Within revPBE, sperrylite (platinum diarsenide) is found to have an isotropic shear modulus of 80.9 GPa, an isotropic Young's modulus of 201 GPa, an isotropic Poisson's ratio of 0.242, an elastic constant C11 of 279 GPa, an elastic constant C12 of 55.2 GPa and an elastic constant C13 of 55.2 GPa.
Ba4KCl10 (#12) was studied in r2SCAN+rVV10 shifted to the HSE06 gap, where its onset of direct absorption at 10 per μm equals 2.11 eV and its efficiency of an ideal solar cell 0.5 μm thick by direct absorption equals 17.1 %.
Within LDA, Ni2VIn3Se6 (#189) is found to have a volume of 20.5 Å³/atom.
Cu2Ca4SO5 (#12) was studied in PBEsol+DMFT, where its largest lasting moment of a d shell in the paramagnet equals 0.022 μB and its largest instantaneous moment of a d shell equals 0.604 μB.